First-principles data

formula & symmetry & case & functional & remark & result & measured \\
\hline
M'-LuTaO$_{4}$ & - & -2% (100) biaxial strain & GGA-PBEsol & - & calculated smallest direct gap 4.151 eV & - \\
Ta$_{0.72}$Zr$_{0.23}$Nb$_{0.05}$O$_{2.38}$ glass & - & - & r2SCAN+rVV10 & a learned potential made the glass; this method failed its lab check; its conductivities tend to be low & κ$_{AF}$(100 K) 0.360 W/m-K; κ$_{AF}$(150 K) 0.485 W/m-K; κ$_{AF}$(200 K) 0.577 W/m-K; κ$_{AF}$(250 K) 0.645 W/m-K; κ$_{AF}$(400 K) 0.763 W/m-K; κ$_{AF}$(500 K) 0.802 W/m-K & - \\
orthorhombic Cd$_{3}$Zn$_{2}$TeSe$_{4}$ & Imm2, orthorhombic & mobile holes (h⁺) & HSE06 + SOC & - & maximum power factor per unit relaxation time (PF/τ) at 300 K 8.2 ×10¹⁰ W/(m K² s); maximum power factor per unit relaxation time (PF/τ) at 600 K 15 ×10¹⁰ W/(m K² s); maximum power factor per unit relaxation time (PF/τ) at 900 K 21 ×10¹⁰ W/(m K² s) & - \\
V4WMn & P2/m & - & r²SCAN & - & formation energy from the elements -0.06 eV/atom & - \\
scheelite-type AgReO$_{4}$ & - & at T = 300 K & r²SCAN & - & a-axis phonon thermal conductivity κ$_{ph}$ 0.87 W/m-K; κ$_{L}$,b 0.87 W/m-K; lattice thermal conductivity along the c axis 0.86 W/m-K & - \\
Bi2TeSCl2 & P3m1 & - & r2SCAN+rVV10 shifted to the HSE06 gap & - & calculated offset of the absorption onset above the band gap 0.09 eV; E$_{onset}$ (direct absorption, α = 10/μm) 2.77 eV; α$_{direct}$ at λ = 589 nm 1.0 per μm; ideal PCE at 0.5 μm absorber thickness (direct transitions only) 20.9 % & - \\
ZnTeO4 & C2/c & - & r2SCAN shifted to the HSE06 gap & - & refractive index n for 589 nm light polarised nearly normal to the b–c plane 1.84; refractive index along the b axis at 589 nm 1.88; principal refractive index at 589 nm (axis inclined 9° to c) 1.94 & - \\
tetragonal HoAgTe$_{2}$ & P$\bar{4}$2$_{1}$m, tetragonal & mobile holes (h⁺) & r2SCAN + SOC & The undoped crystal's own electrons and holes change the coefficient by 10 μV/K or more up to 10¹⁸ per cm³ at 900 K, and the second set's often at heavier doping and lower temperature too. Those values hang on the gap, and on giving electrons and holes the same relaxation time. r2SCAN usually makes a gap too narrow. In the DFT code and without spin-orbit coupling, HSE06 gives these bands a gap of 1.42 eV & maximum power factor per unit relaxation time (PF/τ) at 300 K 5.9 ×10¹⁰ W/(m K² s); maximum power factor per unit relaxation time (PF/τ) at 600 K 23 ×10¹⁰ W/(m K² s); maximum power factor per unit relaxation time (PF/τ) at 900 K 47 ×10¹⁰ W/(m K² s) & - \\
monoclinic Ba$_{2}$Pd$_{6}$GaSn & C2/m, monoclinic & - & r²SCAN & - & free-carrier plasma energy without interband screening 3.10 eV; minimum unscreened ħω_p over polarizations 2.69 eV; lowest plasmon energy ħω_pl 10.14 eV; solar absorptance of an opaque sample 47 %; visible light transmission (VLT) through a 10 nm film 25 %; hyperbolic bandwidth 0.00 eV & - \\
tetragonal AcMg$_{2}$In$_{2}$ & I4/mmm, tetragonal & - & r²SCAN & - & per-atom electron population of the occupied Ac(6d) states 2.2; E$_{F}$-referenced center of mass of the occupied Ac 6d partial DOS -2.00 eV; per-atom electron population of the occupied Ac(5f) states 0.3; E$_{F}$-referenced center of mass of the occupied Ac 5f partial DOS -2.34 eV; per-atom electron population of the occupied In(5s) states 1.3; E$_{F}$-referenced center of mass of the occupied In 5s partial DOS -5.82 eV & - \\
AlSiO$_{3}$(OH) phase Egg & - & - & r2SCAN shifted to the HSE06 gap & - & long-wavelength refractive index 1.70; optical dielectric constant 2.90; 589 nm refractive index 1.71; long-wavelength Δn 0.026; birefringence Δn at 589 nm 0.026; Abbe coefficient 100 & AlSiO3(OH) (pianlinite): refractive index 1.539 (at 589 nm, single value) \\
monoclinic ZnInCl$_{5}$ & C2/c, monoclinic & - & r2SCAN+rVV10 & - & distance to the convex hull 69 meV/atom; cohesive energy 2.93 eV/atom; density 3.25 g/cm³ & - \\
Y2MgS4 & Pnma & - & r²SCAN & - & V$_{zz}$(Mg) -0.88 ×10²¹ V/m²; asymmetry parameter η of the Mg EFG tensor 0.51; absolute value of eQV_zz/h at the magnesium nucleus 4.23 MHz; Mg NQR frequency ν$_{NQR}$ (highest line) 1.21 MHz & - \\
triclinic YSc$_{3}$(BO$_{3}$)$_{4}$ & P$\bar{1}$, triclinic & free carriers (electrons) & HSE06 + SOC & - & thermopower at 900 K for a doping level of 1e+18 cm⁻³ -764 μV K⁻¹; thermopower at 900 K for a doping level of 1e+19 cm⁻³ -566 μV K⁻¹; thermopower at 900 K for a doping level of 1e+20 cm⁻³ -369 μV K⁻¹; thermopower at 900 K for a doping level of 1e+21 cm⁻³ -183 μV K⁻¹ & - \\
trigonal CsK$_{2}$Ho(PO$_{4}$)$_{2}$ & P$\bar{3}$m1, trigonal & nitrogen-for-oxygen substitution (N$_\text{O}$), 6i site at (0.18, 0.82, 0.66) & DD-RSH-CAM & 4f levels left out & (1+/0) donor level above the valence band 2.99 eV; donor ionization energy (1+/0) 6.29 eV; acceptor ionization energy (0/1-) 4.62 eV; (0/1-) acceptor level below the conduction band 4.66 eV & - \\
Sr2ScGaO5 & Ima2 & electrons & HSE06 + SOC & - & maximum power factor per unit relaxation time (PF/τ) at 300 K 2.8 ×10¹⁰ W/(m K² s); maximum power factor per unit relaxation time (PF/τ) at 600 K 7.6 ×10¹⁰ W/(m K² s); maximum power factor per unit relaxation time (PF/τ) at 900 K 13 ×10¹⁰ W/(m K² s) & - \\
Ca3Ga4Al4 & Immm & - & r²SCAN & - & distance between nearest gallium atoms 2.54 Å; shortest Ga–Al bond length 2.56 Å; shortest Ca–Ga bond length 3.14 Å & - \\
monoclinic Mn$_{2}$TiS$_{4}$ & C2/m, monoclinic & - & r2SCAN + SOC & - & anisotropy constant K 0.12 MJ/m³ & - \\
KSH & P21/m & - & r²SCAN & - & optical dielectric constant 2.71; lattice contribution to the permittivity ε$_{latt}$ 3.07; n 1.65; optical anisotropy Δn 0.061; sub-bandgap reflectance 0.060; electronic part of the polarisability (α$_{el}$) 6.01 Å³ per formula unit & - \\
cubic IrPS & P2$_{1}$3, cubic & at T = 600 K & r²SCAN & - & lattice thermal conductivity 23 W/m-K; κ$_{lat}$ without phonon-isotope scattering 23 W/m-K; κ$_{L}$ at 100 nm grain size 12 W/m-K; lattice contribution to the thermal diffusivity 8.8 mm²/s; isochoric heat capacity per unit volume 2.59 MJ/(m³ K); anharmonic phonon line width in % of frequency (heat-capacity-weighted average) 0.45 & - \\
monoclinic La$_{2}$Ni$_{2}$In$_{3}$ & C2/m, monoclinic & - & r²SCAN & - & elastic stiffness C46 -6.6 GPa & - \\
cubic Sr$_{2}$RuH$_{6}$ & Fm$\bar{3}$m, cubic & at T = 300 K & r²SCAN & - & cubic force at classical thermal amplitudes (% of harmonic) 18 & - \\
CaMg2Au2Ga2 & R-3m & - & r²SCAN & - & absorption cross section per particle volume (C$_{abs}$/V) for a small sphere immersed in water, 400 to 700 nm 28 μm²/μm³; absorption cross section per particle volume (C$_{abs}$/V) for a small sphere immersed in water, 700 to 1350 nm 5.3 μm²/μm³ & - \\
triclinic Tl$_{2}$CuNp$_{3}$O$_{12}$ & P$\bar{1}$, triclinic & - & r2SCAN+U & - & distance to the convex hull 74 meV/atom; density 7.13 g/cm³; formation enthalpy with spin-orbit coupling -2.326 eV/atom & - \\